When the (31-1) surface plane of LiTiSi2O6 pyroxene is calculated with r2SCAN, the r2SCAN E_ads(CH4, molecular) is -0.16 eV. We ran r2SCAN on the (001) surface of Na17CaMg18IrBi17 in P4mm and found that its r2SCAN E_ads(CH4, molecular) is -0.09 eV.